- ordered CaMgGe0.5Si0.5 (space group P4mm), point defect Ca_Mg, optimal growth conditions for forming the defect: r2SCAN with HSE06 band edges formation energy (charge 0, Fermi level at VBM) 0.66 eV
- As2PtSi3 (space group P1), point defect N_As, 1a (0.94, 0.56, 0.59), allowed μi giving the lowest defect ΔHf: r2SCAN with HSE06 band edges formation energy (charge 0, Fermi level at VBM) 1.80 eV